DFT results

[DFT-r2SCAN] Cu2CdSiSe3S(111) [Cm, No. 8]: specific surface energy = 0.45 J/m²
[DFT-PBEsol] LiLu2O3H [Immm] (remark: without LO-TO splitting): highest phonon wavenumber at q = 0 (without LO–TO splitting) = 1726 cm⁻¹
[r2SCAN+U] Co6OF11 [Amm2, No. 38]: shear modulus μ = 32.9 GPa, elastic modulus = 90.5 GPa, Poisson's ratio = 0.38, density ρ = 4.66 g/cc, modulus of hydrostatic compression = 119 GPa, A^U = 7.0
[DFT-r2SCAN] V4C2SbAs [P-6m2, No. 187]: product of resistivity and electron mean free path along the least favourable axis = 40.8 ×10⁻¹⁶ Ω m²